Simulation summary

r²SCAN run on rhombohedral Ti4Fe3Co (R-3m) finished: unit cell volume (hexagonal axes) = 313.0 Å³, number of formula units Z = 3
r2SCAN+U run on monoclinic CaCu3SnTc3O12 (P21/m) finished: unit cell volume = 429.2 Å³, number of formula units Z = 2, volume per atom = 10.73 Å³
r²SCAN run on tetragonal W4Pt4AgAu3 (I4mm) finished: unit cell volume (24 atoms) = 388.4 Å³
HSEsol+SOC run on YRu (Pm-3m) finished: unit cell volume = 37.61 Å³, number of atoms in the cell = 2
r²SCAN run on tetragonal CsBaSrLaMg4Be4Al8N16 (I-4) finished: unit cell volume (Z = 2) = 842.4 Å³
HSE06 run on rhombohedral ScSbNi2O6 (R3) (remark: not the ground state) finished: unit cell volume (hexagonal axes, 30 atoms) = 324.5 Å³
PET-OMAD-S (machine-learned potential) run on rhombohedral Ti3C2 (R3m) finished: unit cell volume (hexagonal axes, Z = 3) = 177.3 Å³, volume per atom = 11.82 Å³
PET-OMat-S (machine-learned potential) run on tetragonal Ca2TiMnBi4 (P-4m2) finished: unit cell volume (Z = 1) = 222.9 Å³, volume per atom = 27.86 Å³
r2SCAN+SOC run on InGaSb2 (P4/nmm) finished: unit cell volume = 210.3 Å³, number of formula units Z = 2
SevenNet-0 (machine-learned potential) run on trigonal HgZn3S2Se2 (P3m1) finished: unit cell volume = 188.8 Å³, number of atoms in the cell = 8
PBE run on hexagonal Li2MnMo3O8 (P63mc) finished: unit cell volume = 304.4 Å³, number of atoms in the cell = 28
PET-MAD-S 1.6 (machine-learned potential) run on tetragonal Ti2RuNiBi2 (I-42d) finished: unit cell volume (24 atoms) = 460.8 Å³
r2SCAN+D3(BJ) run on trigonal Ti3TeSe5 (P31m) finished: unit cell volume = 205.8 Å³, number of formula units Z = 1, volume per atom = 22.87 Å³
MACE-MPA-0 (machine-learned potential) run on rhombohedral CaAg4Bi2 (R-3m) finished: unit cell volume (hexagonal axes, 21 atoms) = 499.4 Å³
r2SCAN+rVV10 run on monoclinic BaPbSi2O6 (P21) finished: unit cell volume = 308.4 Å³, number of atoms in the cell = 20, volume per atom = 15.42 Å³
HSE06+D3 run on monoclinic In2AlAsSe3 (Cm) finished: unit cell volume = 366.9 Å³, number of atoms in the cell = 14
PET-OMat-S (machine-learned potential) run on orthorhombic NiFe (Cmmm) finished: unit cell volume = 134.9 Å³, number of formula units Z = 6
SevenNet-l3i5 (machine-learned potential) run on orthorhombic TaMo3As4 (Pmm2) finished: unit cell volume (Z = 1) = 133.7 Å³
LDA run on rhombohedral MgCd2ZnS4 (R3m) finished: unit cell volume (hexagonal axes, 24 atoms) = 537.7 Å³
PET-OMat-S (machine-learned potential) run on rhombohedral CrNbCN (R3m) finished: unit cell volume (hexagonal axes) = 121.6 Å³, number of atoms in the cell = 12
revTPSS run on RuPdAl2 (Fm-3m) finished: unit cell volume = 216.0 Å³, number of atoms in the cell = 16
SCAN+rVV10 run on tetragonal Zr4Si4Se3S (I4mm) finished: unit cell volume = 438.8 Å³, number of formula units Z = 2
vdW-DF3-opt1 run on tetragonal KRbMg2Sb2 (P4mm) finished: unit cell volume (6 atoms) = 190.6 Å³
MACE-MPA-0 (machine-learned potential) run on tetragonal HfZrVN3 (I4mm) finished: unit cell volume (Z = 2) = 133.8 Å³, volume per atom = 11.15 Å³
MACE-MPA-0 (machine-learned potential) run on Pb2ZrTiO6 (P4/mmm) finished: unit cell volume (10 atoms) = 137.8 Å³
r²SCAN run on triclinic Li3(CN2)(N3) (P-1) finished: unit cell volume (9 atoms) = 98.19 Å³
r²SCAN run on tetragonal La3MgPd12 (P4/mmm) finished: unit cell volume = 283.8 Å³, number of formula units Z = 1
HSE06 run on La4Tl3 (R-3) finished: unit cell volume (hexagonal axes) = 1355 Å³, number of atoms in the cell = 42
r2SCAN+rVV10 run on CuHg(SeO3)2 (P21/c) finished: unit cell volume = 572.8 Å³, number of formula units Z = 4
r2SCAN+U run on monoclinic ZnScMo3O8 (Cc) finished: unit cell volume (Z = 4) = 630.8 Å³, volume per atom = 12.13 Å³
PBE run on orthorhombic MgNiSi2 (Cmcm) finished: unit cell volume = 228.2 Å³, number of atoms in the cell = 16, volume per atom = 14.26 Å³
r²SCAN run on Zr2AuB2 (Cmmm) finished: unit cell volume (10 atoms) = 142.9 Å³